According to PBEsol+U, tetragonal VSnO4 (space group I41md) (up-up-down-down antiferromagnetic order) has a largest spin moment on one atom of 0.976 μB and an energy relative to the parallel start of 0.985 meV per V atom. At the HSE06 level, cubic Cs2OsCl6 (space group Fm-3m) shows a largest spin moment on one atom of 1.557 μB. According to HSE06, tetragonal PuPd2Si2 (space group I4/mmm) ((110) biaxial strain, ε = +0.8%) (remark: doubtful: the result may have an error that comes from the set-up or the analysis) has a largest spin moment on one atom of 4.823 μB. According to PBEsol, Mn4SnSb3 (space group P-6m2) (spins up-up-down) has a largest spin moment on one atom of 2.696 μB, a density of states within about 0.4 eV of the Fermi level of 0.868 states/eV per atom and a spin polarisation near the Fermi level of -1.62 %. At the HSE03 level, the (100) surface of LiFeCl4 (space group I-4) (11.1 Å film) shows a largest spin moment on one atom of 4.005 μB. At the HSE06 level, 2H-VSe2 shows a largest spin moment on one atom of 1.257 μB. According to r2SCAN+D3(BJ), a substitutional Mo impurity at the Ta site in rhombohedral NaBi2TaO6 (space group R3) (substitution level 1/4) (remark: doubtful: differences from other cells or methods may come from unequal k-meshes, smearings or other settings) has a largest spin moment on one atom of 0.505 μB. According to HSE06, tetragonal EuFCl (space group P4/nmm) (+2% [001] uniaxial strain) has a largest spin moment on one atom of 6.726 μB. At the BEEF-vdW level, monoclinic MgMn2Hg2Te5 (space group Cm) (ferromagnetic configuration) shows a largest spin moment on one atom of 4.290 μB. According to HISS, the (110) surface of HfV2O6 (space group C2/m) (6.5 Å film) has a largest spin moment on one atom of 0.797 μB. At the PBEsol+SOC level, H8Fe3P2O12 (space group P21/c) shows a largest spin moment on one atom of 3.608 μB and a largest orbital moment on one atom, in size of 0.114 μB. Experimentally, it has an ordered moment of 4.6 μB (for Fe, neutron diffraction). At the PBEsol level, ZrVAt6 (space group P-31m) shows a largest spin moment on one atom of 2.341 μB. At the HSE06 level, cubic Mo4GaTe4Se4 (space group F-43m) shows a largest spin moment on one atom of 0.230 μB. According to r2SCAN, the (010) surface of monoclinic Rb4NiO4 (space group C2/m) (film 6.3 angstroms in thickness) has a largest spin moment on one atom of 1.080 μB. According to TASK, tetragonal Cs2KTbCl6 (space group P4/mmm) (P4/mmm site ordering, fraction of unlike pairs = 67%) has a largest spin moment on one atom of 5.786 μB. At the rev-vdW-DF2 level, rhombohedral MnPt3O8 (space group R-3m) shows a largest spin moment on one atom of 2.810 μB and a median energy of the optical transitions of 4.104 eV.